monoclinic MgInZrN₃ (C2/m) / DFT-r2SCAN / unit cell volume: 284.6 Å³ / number of formula units Z: 4 / volume per atom: 11.86 Å³
monoclinic ordered SbGaSe₁.₅Te₁.₅ (P2/m) / r2SCAN+D3(BJ) / unit cell volume (10 atoms): 272.5 Å³ / volume per atom: 27.25 Å³
monoclinic Nd₂Tb₄O₈(O₂) (P2₁/c) / r2SCAN+rVV10 / unit cell volume (Z = 4): 954.9 Å³
tetragonal ErNi₄As₂ (P4₂/mnm) / DFT-r2SCAN / volume of the unit cell: 191.5 Å³ / number of atoms in the cell: 14
Al2GaPAs2 (Imm2) / DFT-PBEsol / conventional cell volume: 263.6 Å³ / number of formula units Z: 2 / volume per atom: 21.97 Å³
SiGe (P-6m2) / DFT-PBEsol / volume of the conventional unit cell: 84.84 Å³ / number of formula units Z: 2
tetragonal KNi₂TeSe (I4mm) / DFT-r2SCAN / unit-cell volume (Z = 2): 220.5 Å³
orthorhombic Ti₃VSi₄ (Pmmm) / DFT-PBEsol / conventional cell volume: 110.1 Å³ / number of formula units Z: 1
rhombohedral CsRb₂Ag₃As₂ (R3̄m) / r2SCAN+rVV10 / cell volume (hexagonal axes, Z = 3): 715.9 Å³ / volume per atom: 29.83 Å³
monoclinic HfVO₄ (P2₁/c) / PET-OMat-S (machine-learned potential) / unit cell volume: 137.9 Å³ / number of formula units Z: 2 / volume per atom: 11.49 Å³
trigonal Rb₂SnAs₂S₆ (P3̄) / r2SCAN+rVV10 / unit cell volume (11 atoms): 292.2 Å³ / volume per atom: 26.56 Å³
orthorhombic Mg₂Ni₂Sn (Immm) / DFT-r2SCAN / cell volume V (Z = 2): 165.4 Å³
tetragonal MoIr₂Al (P4/mmm) / MACE-MPA-0 (machine-learned potential) / volume of the conventional unit cell (Z = 1): 56.96 Å³
monoclinic AlNbO₄ (C2/m) / DFT-r2SCAN / unit cell volume (Z = 4): 282.0 Å³ / volume per atom: 11.75 Å³
hexagonal Rb₂NaP (P6₃/mmc) / DFT-r2SCAN / unit cell volume (8 atoms): 271.1 Å³
trigonal La₂AsH₃ (P3̄m1) / DFT-r2SCAN / unit cell volume: 101.9 Å³ / number of atoms in the cell: 6 / volume per atom: 16.98 Å³
Na2W2O7 (Cmc21) / DFT-r2SCAN / unit cell volume (Z = 4): 552.6 Å³
tetragonal InGaS₂ (P4/mmm) / SevenNet-l3i5 (machine-learned potential) / volume of the unit cell: 83.04 Å³ / number of formula units Z: 1
tetragonal HfSnO₄ (P4̄m2) / DFT-PBEsol / volume of the unit cell (6 atoms): 67.09 Å³
rhombohedral SrTiO₃ (R3̄) / DFT-r2SCAN / volume of the unit cell (hexagonal axes, Z = 6): 396.7 Å³
monoclinic Ba₅Bi₂O₂ (C2/m) / DFT-HSE06 / unit-cell volume (Z = 2): 630.5 Å³
monoclinic ordered Y₂In₂Al₀.₅Ga₀.₅N₅ (P2/m) / SevenNet-0+D3(BJ) (machine-learned potential) / volume of the unit cell (20 atoms): 252.0 Å³
Pd3Hg (I4/mmm) / DFT-r2SCAN / volume of the unit cell (8 atoms): 129.0 Å³
W2TiSi3 (Cm) / DFT-PBEsol / unit-cell volume: 172.2 Å³ / number of formula units Z: 2